Simulation summary

LAK predicts that orthorhombic MoZrGe4 [Cmmm] (cell parameters taken from WMoGe4) has a density of states N(E) averaged over approximately EF ± 0.2 eV of 0.326 states/eV per atom.
r2SCAN meta-GGA gives tetragonal Fe4PdCo2 [I4mm] (+0.8% (110) biaxial strain) a density of states N(E) averaged over approximately EF ± 0.2 eV of 0.507 states/eV per atom, a spin polarization near the Fermi level of -51.68 %, a maximum site-projected spin moment of 3.134 μ_B, an energy relative to the unstrained structure of 1.462 meV atom⁻¹ and an average in-plane normal stress (+ tensile, − compressive) of 2.367 GPa.
r²SCAN-L gives hexagonal PtMg3Si3Ge2 [P-62m] a density of states N(E) averaged over approximately EF ± 0.2 eV of 0.320 states/eV per atom.
HSEsol+SOC gives Ta2NbRu [P4/mmm] (-2.25% biaxial strain in the (100) plane) a density of states N(E) averaged over approximately EF ± 0.2 eV of 0.403 states/eV per atom, an average band velocity magnitude at EF of 6.474 10⁵ m/s, an energy relative to the unstrained structure of 21.44 meV atom⁻¹ and an average in-plane normal stress (+ tensile, − compressive) of -9.202 GPa.
HSE06 hybrid DFT predicts that tetragonal Al3N2As [I-4m2] (cell parameters taken from Ga3N2As) has a density of states N(E) averaged over approximately EF ± 0.2 eV of 0.046 states/eV per atom.
SOGGA predicts that orthorhombic Hg4SiGe3 [Pmm2] has a density of states N(E) averaged over approximately EF ± 0.2 eV of 0.508 states/eV per atom.
DFT-LDA gives monoclinic SnSTe [C2/m] a density of states N(E) averaged over approximately EF ± 0.2 eV of 0.271 states/eV per atom.
r²SCAN+rVV10 predicts that a (1 0 0) slab of orthorhombic AlCu2Ag [Pmmn] (8.6 Å slab) has a density of states N(E) averaged over approximately EF ± 0.2 eV of 0.359 states/eV per atom.
r²SCAN+SOC predicts that Ta2NbMo5 [C2/m] has a density of states N(E) averaged over approximately EF ± 0.2 eV of 0.481 states/eV per atom.
optB86b-vdW predicts that tetragonal Cd2Zn4Mo [I4/mmm] (remark: doubtful: the average over energy may be far from the value at the Fermi level itself, and can even change the other way) has a density of states N(E) averaged over approximately EF ± 0.2 eV of 0.732 states/eV per atom.
r²SCAN+SOC predicts that HfVSi [P-62m] has a density of states N(E) averaged over approximately EF ± 0.2 eV of 0.921 states/eV per atom, a maximum site-projected spin moment of 1.216 μ_B and a maximum on-site orbital magnetic moment (absolute value) of 0.072 μ_B.
MS0 gives cubic CuSnGe [F-43m] (remark: doubtful) a density of states N(E) averaged over approximately EF ± 0.2 eV of 0.476 states/eV per atom and an average band velocity magnitude at EF of 10.15 10⁵ m/s.
r2SCAN meta-GGA gives trigonal Hf2C [P-3m1] a density of states N(E) averaged over approximately EF ± 0.2 eV of 0.616 states/eV per atom and an average band velocity magnitude at EF of 3.648 10⁵ m/s.
r2SCAN meta-GGA gives HfTaNi4Si4 [Cmmm] (at 20 GPa) a density of states N(E) averaged over approximately EF ± 0.2 eV of 0.496 states/eV per atom.
HSE06 hybrid DFT predicts that hexagonal TiTaCN [P-6m2] has a density of states N(E) averaged over approximately EF ± 0.2 eV of 0.230 states/eV per atom, a spin polarization near the Fermi level of -42.36 % and a maximum site-projected spin moment of 0.601 μ_B.
v2-sregTM predicts that monoclinic Ni3Pd2Co2 [C2/m] has a density of states N(E) averaged over approximately EF ± 0.2 eV of 0.892 states/eV per atom, a spin polarization near the Fermi level of -73.11 % and a maximum site-projected spin moment of 1.907 μ_B.
WC predicts that hcp titanium (+4.5% shear deformation between [11-20] and [1-100]) has a density of states N(E) averaged over approximately EF ± 0.2 eV of 1.221 states/eV per atom and an average band velocity magnitude at EF of 2.595 10⁵ m/s.
GGA-PBEsol predicts that a (10-10) slab of trigonal Cu4Pd7Ti [P-3m1] (3.7 Å slab) has a density of states N(E) averaged over approximately EF ± 0.2 eV of 0.796 states/eV per atom.
GGA-PBEsol gives cubic In2Ni [Fm-3m] a density of states N(E) averaged over approximately EF ± 0.2 eV of 0.439 states/eV per atom, an average band velocity magnitude at EF of 9.744 10⁵ m/s, a Voigt–Reuss–Hill shear modulus of 40.41 GPa, an isotropic Young's modulus in the Voigt–Reuss–Hill (VRH) scheme of 106.0 GPa, an elastic constant C11 of 154.2 GPa and an elastic constant C12 of 63.15 GPa.
r2SCAN meta-GGA predicts that RbTaF3 [Pm-3m] (-1.5% biaxial strain in the (001) plane) has a density of states N(E) averaged over approximately EF ± 0.2 eV of 1.061 states/eV per atom and an average in-plane normal stress (+ tensile, − compressive) of -1.904 GPa.
r2SCAN meta-GGA predicts that monoclinic Al2NiCo3 [Cm] has a density of states N(E) averaged over approximately EF ± 0.2 eV of 0.627 states/eV per atom, a spin polarization near the Fermi level of -43.02 % and a maximum site-projected spin moment of 1.645 μ_B.
r2SCAN meta-GGA predicts that a (1 1 0) slab of cubic Co2ZrMg [Fm-3m] (8.6 Å slab) has a density of states N(E) averaged over approximately EF ± 0.2 eV of 0.684 states/eV per atom.
GGA-PBEsol gives monoclinic ZnNiNa2O4 [P2/m] (+2.4% uniaxial strain parallel to [100]) a density of states N(E) averaged over approximately EF ± 0.2 eV of 0.343 states/eV per atom, an energy relative to the unstrained structure of 3.002 meV atom⁻¹ and a uniaxial normal stress (compression negative) of 3.985 GPa.
DFT-LDA predicts that rhombohedral lanthanum orthoferrite (under 7.5 GPa) has a density of states N(E) averaged over approximately EF ± 0.2 eV of 0.661 states/eV per atom, a spin polarization near the Fermi level of -66.30 % and a maximum site-projected spin moment of 2.527 μ_B. Measurements on LaFeO3 (Pnma) at ambient pressure find an ordered moment of 4.6 μB (for Fe).